Simulation summary

VON (space group P4/nmm, tetragonal) by hybrid DFT (HSE06) → theoretical band gap 0.75 eV
Li5CdO3 (space group C2/m, monoclinic) by DFT (r2SCAN) → formation energy from the elements -1.74 eV/atom
Hg2TeSe (space group R3m, rhombohedral) by r²SCAN+rVV10 → volume per atom 31.8 Å³/atom
Zr2SnGeO8 (space group Immm) by DFT (LDA) (remark: doubtful: the cell and its end members may not have kept one structure) → ΔE_mix vs. Cmmm ZrSnO4 and Cmmm ZrGeO4 2.670 meV per atom